Computed values

formula  space group  method  result
rock-salt MgSe  Fm-3m  GGA-PBEsol  unit cell volume 161.8 Å³; number of formula units Z 4; volume per atom 20.23 Å³
TiNbCo₆ intermetallic  P4/mmm  SevenNet-0 (machine-learned potential)  unit-cell volume (8 atoms) 94.95 Å³
copper zinc gallium selenide (CuZnGaSe₃)  Cm  r²SCAN  unit cell volume 265.8 Å³; number of atoms in the cell 12
NiPd₄In intermetallic  C2/m  r²SCAN  cell volume V (Z = 2) 180.6 Å³
ZnTe  P63/mmc  GGA-PBEsol  unit-cell volume (Z = 2) 91.32 Å³
HgCP₂  P2₁/c  r2SCAN+rVV10  conventional cell volume (Z = 4) 361.4 Å³
HgPb₂SeTe₂  Imm2  GGA-PBEsol  conventional cell volume 355.0 Å³; number of formula units Z 2; volume per atom 29.59 Å³
BaB₄O₇  Pmn2₁  r²SCAN  conventional cell volume 212.9 Å³; number of atoms in the cell 24